osarsite (OsAsS) was studied in HSE06 hybrid DFT, where its computed least direct gap equals 1.63 eV.

Mo2NbCN2 (P3m1, no. 156) (using the Ta2NbCN2 cell parameters) was studied in DFT (PBEsol), where its resistivity times mean free path, ρλ (along c) equals 23.35 10⁻¹⁶ Ω m².

the CAN-structured AlPO4 molecular sieve under 3 bar at 360 K was studied in PBE-D3(BJ), where its energy above the quartz form equals 10.4 kJ/mol per T.

Within r2SCAN meta-GGA, PbHgBr4 (C2/m, no. 12) is found to have an electronic permittivity of 4.70.